| Compound | Space group | Case | Functional | Remark | Result | observed |
|---|---|---|---|---|---|---|
| TaNb4S8 | P63/mmc | - | r²SCAN | - | mean Ta Bader volume 13.3 Å^3; mean Nb Bader volume 13.3 Å^3; mean S Bader volume 21.8 Å^3 | - |
| Zr6MnRu3Al2O2 | Imm2 | - | r²SCAN | - | net magnetic moment μ 0.0 μB per atom | - |
| hexagonal Sm2O3 | P-3m1 | 600 K | r²SCAN | - | median phonon mean free path for heat conduction 6.2 nm; median v_g of heat-carrying phonons 3.1 km s⁻¹; median lifetime of the phonons responsible for heat conduction 2.1 ps | - |
| Cs2Ca2NpO6 | C2/m | - | r²SCAN+U | - | E_hull 52 meV per atom; mass density 5.22 g/cm³ | - |
| Ag3Au2Ge | Imma | - | r²SCAN | - | imaginary part of the dielectric constant due to interband transitions at 3 eV 9.4; imaginary part of the dielectric constant due to interband transitions at 5 eV 4.6 | - |
| LaMn3Sc4O12 | Im-3 | - | r²SCAN+U | - | Néel temperature 35 K; T_MFA 52 K; Curie–Weiss temperature -47 K; magnon band width 7.1 meV; spin-wave velocity along the fastest direction 2.3 km s⁻¹ | - |
| In3AsS2 | Immm | - | r²SCAN | - | heat of formation -0.5 eV/atom | - |
| CeCrSbO6 | P-31c | - | r²SCAN+U | - | chromium electric field gradient (V_zz) 0.48 ×10²¹ V/m²; asymmetry parameter η of the Cr EFG tensor 0.03; unsigned quadrupole coupling constant (QCC) of Cr 1.75 MHz; highest-frequency Cr NQR line 0.875 MHz; antimony electric field gradient (V_zz) 3.58 ×10²¹ V/m²; asymmetry parameter η of the Sb EFG tensor 0.01 | - |
| I-42d AgInS2(103) on I-42d AgAlSe2(103), fit 4 | - | - | r²SCAN+rVV10 | not checked against measurements | valence band lineup (film measured from the substrate) -0.02 eV; conduction band lineup (film measured from the substrate) -1.00 eV | - |
| RbCaMnCl5 | C2/c | - | HSE06 | - | computed E_g (direct) 5.67 eV | - |
| Ni3Ir in contact with a-HfO2 | - | - | r²SCAN | a learned potential made the glass; this method failed a lab check: effective work function on HfO₂ | effective workfunction Φ_eff 4.41 eV | - |
| double perovskite Ba2CoWO6 | - | - | r²SCAN+U | - | O 2p electron count per atom (filled states) 5.1; O 2p-band center vs. VBM (occupied states) -2.52 eV | - |
| monoclinic InVO4 | C2/m | (110)-oriented surface, top layer O, then O and In | r²SCAN | - | γ_surf 0.5 J m-2 | - |
| MgMn(CO3)2 | R-3 | - | r²SCAN+U | - | net magnetic moment μ 0.0 μB per atom | - |
| SrAg2CoF8 | P1 | - | r²SCAN+U shifted to the HSE06 gap | - | long-wavelength refractive index 1.78; ion-clamped dielectric constant 3.18; real refractive index (589 nm) 2.14; long-wavelength Δn 0.185; 589 nm birefringence 0.566; direct absorption onset at α = 1 μm⁻¹ 2.17 eV | - |
| ZnMn2O6 | P-31m | 600 K | r²SCAN+U | - | median phonon mean free path for heat conduction 7.2 nm; median v_g of heat-carrying phonons 3.4 km s⁻¹; median lifetime of the phonons responsible for heat conduction 2.1 ps | - |
| KLaMgTeO6 | R3 | - | r²SCAN | - | cell volume per atom 12 Å^3/atom | - |
| alpha-SnSe | - | aluminum-on-tin substitution (Al(Sn)), substituted fraction x = 1/16 | r²SCAN+rVV10 | - | lattice parameter a 11.70 Å; b-axis lattice constant 4.101 Å; lattice parameter c 4.510 Å; average distance from the dopant site to its 3 nearest neighbors 2.426 Å; atomic volume change ΔΩ/Ω_0 -0.458 % | - |
| NiV3S6 | P-1 | - | HSE06 | - | computed E_gap 0.3 eV | - |
| Rb2Hg2CrBr4 | I4/mmm | - | r²SCAN+rVV10 | - | electron mass m* in the basal (ab) plane 4.1 mₑ; electron effective mass along c 5.8 mₑ | - |
| Rb6BrCl5 | C2/m | - | r²SCAN+rVV10 | - | electron effective mass in a direction tilted 13 degrees from the perpendicular to the ab plane 0.43 mₑ; effective electron mass m*_e (⊥ to that direction) 0.42 mₑ | - |
| Y2Cu2O5 | Pna21 | - | r²SCAN | - | average Y vibrational frequency ω_av 185 cm-1; average Cu vibrational frequency ω_av 205 cm-1; average O vibrational frequency ω_av 410 cm-1 | - |
| lead telluride (100)/Rb2P3(001) | - | - | r²SCAN+rVV10 with HSE06 band edges | - | valence band lineup (film measured from the substrate) -1.14 eV; conduction band lineup (film measured from the substrate) -2.11 eV | - |
| LaSn2 | Cmmm | - | r²SCAN | - | imaginary part of the dielectric constant due to interband transitions at 0.5 eV 67; imaginary part of the dielectric constant due to interband transitions at 0.75 eV 51; imaginary part of the dielectric constant due to interband transitions at 1 eV 35; imaginary part of the dielectric constant due to interband transitions at 1.25 eV 27; imaginary part of the dielectric constant due to interband transitions at 1.5 eV 24; imaginary part of the dielectric constant due to interband transitions at 2 eV 16 | - |
| Ti2Pt2InBi | Fdd2 | iridium-on-platinum substitution (Ir(Pt)), substituted fraction x = 1/8 | HSE06 | doubtful | total magnetic moment per cell 0.250 μ_B; largest single-site spin moment (m_max) 0.043 μ_B | - |
| orthorhombic-II HfO2 | - | 300 K | r²SCAN | - | lattice contribution to the thermal conductivity 7.7 W/(m·K); isotopically pure lattice thermal conductivity 7.7 W/(m·K); lattice thermal conductivity at a crystallite size of 100 nm 6.1 W/(m·K); lattice thermal diffusivity 2.5 mm²/s; C_V 3.12 MJ/(m³ K); heat-capacity-weighted anharmonic linewidth (% of frequency) 2.1 | HfO2 (phase not stated): thermal conductivity 1.14 W/(m K) (298 to 698 K) |
| Ni2Cu3Ga | Cmcm | - | r²SCAN | - | lightness (L*) 82; a* coordinate in CIELAB color space 1; CIELAB b* 4; CIELAB chroma 4 | - |
| Tl2CuHgBr5 | Cmc21 | - | r²SCAN+rVV10 | - | shortest Cu–Br distance 2.37 Å; shortest Hg–Br distance 2.73 Å; shortest Tl–Br distance 3.20 Å | - |
| Ge4SnSi2C | Pm | - | LDA | - | cell volume per atom 20 Å^3/atom | - |
| CaTa2O6 | C2/m | - | r²SCAN | - | wavenumber of the lowest-lying optical phonon at the Brillouin zone centre (negative if imaginary) 118.0 cm-1; mean phonon thermal conductivity κ_ph at a temperature of 300 K 7.543 W/(m·K); mean κ_lat of the monoisotopic crystal at T = 300 K 7.559 W/(m·K) | - |
| LiFe5O4F8 | Cmmm | - | UppASD on a fit to orders in HSE06 | - | Néel temperature T_N adopted in atomistic spin dynamics (ASD) 576 K; maximum magnon frequency ν_max (T = 300 K) 18.0 THz; line width Δν of the topmost magnon mode at 300 K 1.5 THz | - |
| ScAl3N4 | Cm | - | r²SCAN | - | P_s 121 μC/cm²; upper bound on the polarization switching barrier 231 meV per atom; upper limit on the depth of the polar energy well 70.1 meV per atom; intrinsic coercive field E_c (upper bound) 109 MV/cm; energy of the nonpolar reference structure relative to the polar phase 70.1 meV per atom | - |